Simulation summary

## Fr2SeI4 (space group I4/mmm)
r2SCAN+rVV10 results
unit cell volume: 727.3 Å³
number of formula units Z: 2

## Nb$_{5}$CuSn$_{3}$ (space group P6$_{3}$/mcm)
r²SCAN results
unit cell volume: 330.1 Å³
number of formula units Z: 2
volume per atom: 18.34 Å³

## CuAg$_{3}$V$_{4}$O$_{12}$ (space group Immm)
PBEsol results
conventional cell volume (Z = 2): 398.3 Å³

## GaGe (space group P6$_{3}$mc)
PET-MAD-S 1.6 (machine-learned potential) results
unit cell volume (4 atoms): 90.39 Å³

## Si$_{5}$C$_{4}$Ge (space group I-4)
PET-MAD-S 1.6 (machine-learned potential) results
unit cell volume (20 atoms): 239.7 Å³

## SrAgPdGe$_{2}$ (space group I-4m2)
TM results
conventional cell volume (Z = 2): 200.8 Å³

## TiVO$_{4}$ (space group Cmmm)
r²SCAN results
unit cell volume: 121.1 Å³
number of formula units Z: 2
volume per atom: 10.09 Å³

## BaPtPb$_{3}$ (space group I4mm)
PET-OMat-S (machine-learned potential) results
unit-cell volume: 309.9 Å³
number of formula units Z: 2

## A15 Cr$_{3}$Rh
MS1 results
unit cell volume (Z = 2): 95.68 Å³

## ZrTi$_{2}$Co$_{9}$ (space group R-3m)
r²SCAN results
volume of the conventional unit cell (hexagonal axes, Z = 3): 452.9 Å³

## In$_{2}$Ag$_{5}$AuO$_{4}$ (space group Pm)
PBE results
conventional cell volume (Z = 1): 240.8 Å³

## Na$_{2}$SrSiO$_{4}$ (space group I-42m)
r²SCAN results
volume of the unit cell: 209.0 Å³
number of atoms in the cell: 16
volume per atom: 13.06 Å³